Compound & Space group & Case & Method & Remark & Result \\
\hline
tetragonal Mn$_{2}$CuGa & P4/mmm, tetragonal & - & r2SCAN meta-GGA & - & ΔH$_{f}$ -0.10 eV per atom \\
monoclinic Cu$_{2}$Ga$_{2}$Te$_{3}$Se & C2, monoclinic & (110) surface plane, Cu termination above Te and Cu, from the bulk band edges & r²SCAN+rVV10 & - & surface ionisation energy 4.74 eV \\
monoclinic GeSiCSn & Pm, monoclinic & neutral missing germanium atom (next to 3 Si and 1 Sn), 32 atoms per supercell & DFT (PBEsol) & - & density of states within about 0.4 eV of the Fermi energy 0.147 states/eV per atom \\
orthorhombic CaCTeO$_{5}$ & Pbca, orthorhombic & (111) surface plane, O termination above 3 O, from the bulk band edges & HSE06 hybrid DFT & - & conduction band minimum below the vacuum level 1.81 eV \\
anti-ThCr2Si2-type La$_{2}$BiO$_{2}$ & - & 1s core orbital of oxygen & HSE06 hybrid DFT & - & Fermi-referenced E$_{B}$ 528.89 eV \\
orthorhombic CaZn$_{3}$O$_{4}$ & Amm2, orthorhombic & - & r2SCAN meta-GGA & - & energy above the ground-state hull 97 meV atom⁻¹; cohesive energy of the solid 4.17 eV per atom; mass density 4.99 g/cm^3 \\
trigonal Ti$_{2}$Ru$_{3}$Sn & P$\bar{3}$m1, trigonal & with the lattice vectors of Sc$_{2}$Ru$_{3}$Sn & HSE06 hybrid DFT & - & theoretical minimum direct band gap 1.076 eV \\
monoclinic Sn$_{4}$SeS$_{3}$ & Pm, monoclinic & - & r²SCAN and r²SCAN+rVV10 & - & high-frequency relative permittivity 13.1; ionic part of the relative permittivity 15.5; refractive index n 3.63; birefringence magnitude 0.258; sub-bandgap reflectance 0.322; electronic dipole polarizability 38.7 Å³ per formula unit \\
monoclinic C$_{8}$H$_{10}$Br$_{2}$MnN$_{4}$O$_{2}$ & C2/c, monoclinic & - & r²SCAN+rVV10 & - & bulk/shear modulus ratio 2.88; longitudinal acoustic velocity 3.36 km s⁻¹; speed of sound (transverse waves) 1.63 km s⁻¹; mean sound speed 1.84 km s⁻¹; T$_{D}$ 245 K; minimal lattice thermal conductivity (k$_{min}$) 0.74 W/m-K \\
orthorhombic SrLaInO$_{4}$ & Pca2$_{1}$, orthorhombic & substitutional fluorine impurity at the oxygen site, 4a site at x = 0.17, y = 0.78, z = 0.08, growth conditions giving the lowest defect formation energy & r²SCAN with HSE06 band edges & further charges may be stable & defect formation energy with E$_{F}$ halfway between the VBM and CBM 0.27 eV \\
monoclinic BaSr$_{3}$P$_{2}$Br$_{2}$ & Cm, monoclinic & - & r²SCAN+rVV10 shifted to the HSE06 gap & - & n(589 nm) for E ⊥ bc 2.49; index of refraction along b at a wavelength of 589 nm 2.62; index of refraction for c-polarized light (589 nm) 2.62 \\
tetragonal La$_{2}$Cu$_{3}$PtGe$_{4}$ & P$\bar{4}$m2, tetragonal & neutral missing germanium atom (site 1 of 3), 30 atoms per supercell & SG4 & - & density of states within about 0.4 eV of the Fermi energy 0.465 states/eV per atom \\
monoclinic Zn$_{2}$TeF$_{8}$ & C2/m, monoclinic & - & r2SCAN meta-GGA & - & V/N 13.1 Å³/atom \\
Mg3PtN & Pm-3m & - & r2SCAN meta-GGA & - & K$_{0}$ 107 GPa \\
cubic Ce$_{3}$Ni$_{6}$Si$_{2}$ & Im$\bar{3}$m, cubic & - & r2SCAN meta-GGA & - & average Bader volume of Ce 19.7 Å³; average Bader volume of Ni 12.8 Å³; average Bader volume of Si 16.2 Å³ \\
triclinic FeNi$_{3}$Rh & P1, triclinic & - & r2SCAN meta-GGA & - & intraband plasma frequency 4.55 eV; rms electron group velocity at E$_{F}$ 3.36 ×10⁵ m/s; resistivity–mean free path product (ρλ) 10.7 ×10⁻¹⁶ Ω m²; minimum plasma frequency 4.14 eV; highest plasma frequency ω$_{p}$ in any direction 4.94 eV; ρ × λ (best axis) 8.95 ×10⁻¹⁶ Ω m² \\